Crystal; Symmetry; Case; Functional; Remark; Result
Mg5Ta3N8; R-3m; neutral Ta-site vacancy, cell size N_atoms = 32; GGA-PBEsol; -; density of electronic states g(E) within roughly 0.4 eV on either side of the Fermi level 0.304 states/eV per atom
Ag5Sn; Cmmm; -; r²SCAN; -; density of electronic states g(E) within roughly 0.4 eV on either side of the Fermi level 0.287 states/eV per atom
GdIr2Si2; I4/mmm; -; LDA+U; -; "density of electronic states g(E) within roughly 0.4 eV on either side of the Fermi level 0.345 states/eV per atom; highest spin magnetic moment among all atomic sites 6.933 μB"
Sc3Cu2Zn3; P-62m; Ga incorporated on the Zn sublattice, sublattice concentration 1/9; vdW-DF-C09; -; density of electronic states g(E) within roughly 0.4 eV on either side of the Fermi level 0.792 states/eV per atom
Ni2AgIn; P-6m2; -; r2SCAN+SOC; -; density of electronic states g(E) within roughly 0.4 eV on either side of the Fermi level 0.907 states/eV per atom
TiCoSi; P-62m; Pt incorporated on the Si sublattice (next to 3 Co and 6 Ti), sublattice concentration 1/9; SOGGA11; doubtful: the average over energy may be far from the value at the Fermi level itself, and can even change the other way; density of electronic states g(E) within roughly 0.4 eV on either side of the Fermi level 0.763 states/eV per atom
BaBi4O6Cl2; I4/mmm; neutral O vacancy (next to 2 Bi), 26-atom cell; r²SCAN; -; density of electronic states g(E) within roughly 0.4 eV on either side of the Fermi level 0.093 states/eV per atom
Ba7Y3O2; Cmmm; -; SCAN+rVV10; -; density of electronic states g(E) within roughly 0.4 eV on either side of the Fermi level 1.429 states/eV per atom
Ta2Mo2CoIrRh2; Pmmm; m/n superlattice, m = 2, n = 2; GGA-PBEsol; -; density of electronic states g(E) within roughly 0.4 eV on either side of the Fermi level 0.848 states/eV per atom
La3Cu; Pnma; -; r²SCAN; -; "density of electronic states g(E) within roughly 0.4 eV on either side of the Fermi level 1.177 states/eV per atom; total energy with respect to the Cmcm structure 4.46 meV/atom"
TaIr3; Pmmn; -; WC; -; density of electronic states g(E) within roughly 0.4 eV on either side of the Fermi level 0.608 states/eV per atom
Sc7Ge2Te2; Imm2; +1.5% uniaxial strain along [001]; LDA; -; density of electronic states g(E) within roughly 0.4 eV on either side of the Fermi level 1.053 states/eV per atom
Au2CuIn2Sn; P-4m2; -; GGA-PBEsol; -; density of electronic states g(E) within roughly 0.4 eV on either side of the Fermi level 0.369 states/eV per atom
CdZn2STe2; C222; neutral Zn-site vacancy, cell size N_atoms = 24; GGA-PBEsol; -; density of electronic states g(E) within roughly 0.4 eV on either side of the Fermi level 0.366 states/eV per atom
TaSn; I4/mmm; -; vdW-DF3-opt1; -; density of electronic states g(E) within roughly 0.4 eV on either side of the Fermi level 0.705 states/eV per atom
Ti3TaC2N2; R-3m; Nb incorporated on the Ta sublattice, sublattice concentration 1/4; GGA-PBEsol; -; density of electronic states g(E) within roughly 0.4 eV on either side of the Fermi level 0.362 states/eV per atom
TaS2; R-3m; In incorporated on the Ta sublattice, dopant: In, 25%; HSE06+D3(BJ); -; density of electronic states g(E) within roughly 0.4 eV on either side of the Fermi level 0.252 states/eV per atom
Ni3Zn3Ga; R-3m; -; GGA-PBEsol; -; density of electronic states g(E) within roughly 0.4 eV on either side of the Fermi level 0.420 states/eV per atom
Ag3Al5; P3m1; -; HSE12; -; density of electronic states g(E) within roughly 0.4 eV on either side of the Fermi level 0.276 states/eV per atom
Zn15In; P-6m2; Sn incorporated on the Zn sublattice (site 3 of 5), sublattice concentration 1/45; HSE; -; density of electronic states g(E) within roughly 0.4 eV on either side of the Fermi level 0.202 states/eV per atom
Ta2Ru5Al3; P-1; -; r²SCAN; -; density of electronic states g(E) within roughly 0.4 eV on either side of the Fermi level 0.378 states/eV per atom
HfPt4Se9Te; P3m1; biaxial ε_∥ = +0.8%, (0001) plane; r2SCAN+D3(BJ); -; "density of electronic states g(E) within roughly 0.4 eV on either side of the Fermi level 0.225 states/eV per atom; strain energy 1.518 meV/atom; mean biaxial stress (tension positive) 1.294 GPa"
In7PBi4Sb2; R3m; -; r²SCAN; -; density of electronic states g(E) within roughly 0.4 eV on either side of the Fermi level 0.084 states/eV per atom
Co2Al3; I4/mmm; -; r²SCAN; -; "density of electronic states g(E) within roughly 0.4 eV on either side of the Fermi level 0.267 states/eV per atom; electron spin polarization in an energy window around E_F 46.32 %; highest spin magnetic moment among all atomic sites 0.767 μB"
ZrInTe; P4/nmm; I incorporated on the Te sublattice, sublattice concentration 1/8; r2SCAN+SOC; -; density of electronic states g(E) within roughly 0.4 eV on either side of the Fermi level 0.461 states/eV per atom
PtAgBi2O6; R3; -; HSE; -; density of electronic states g(E) within roughly 0.4 eV on either side of the Fermi level 0.235 states/eV per atom
YMoO3; Pnma; -; GGA-PBEsol; not the ground state; "density of electronic states g(E) within roughly 0.4 eV on either side of the Fermi level 0.499 states/eV per atom; electron spin polarization in an energy window around E_F 26.24 %; highest spin magnetic moment among all atomic sites 0.454 μB"
Ba2SrCa7Zn2; I4mm; -; r²SCAN; -; density of electronic states g(E) within roughly 0.4 eV on either side of the Fermi level 1.089 states/eV per atom
LaYRh2Ge4; C2/m; neutral Rh-site vacancy, cell size N_atoms = 32; r2SCAN+SOC; -; density of electronic states g(E) within roughly 0.4 eV on either side of the Fermi level 0.396 states/eV per atom
Ti5Si4; P41212; Zr incorporated on the Ti sublattice (14-fold site), sublattice concentration 1/20; HSE; -; density of electronic states g(E) within roughly 0.4 eV on either side of the Fermi level 0.452 states/eV per atom
RhPd2Cu5; Fmmm; Ru incorporated on the Rh sublattice, sublattice concentration 1/4; GGA-PBEsol; -; "density of electronic states g(E) within roughly 0.4 eV on either side of the Fermi level 0.924 states/eV per atom; electron spin polarization in an energy window around E_F -5.96 %; net spin magnetisation per cell 1.808 μB; highest spin magnetic moment among all atomic sites 0.689 μB"
LaTi2O6; I-42m; -; LAK; -; density of electronic states g(E) within roughly 0.4 eV on either side of the Fermi level 0.493 states/eV per atom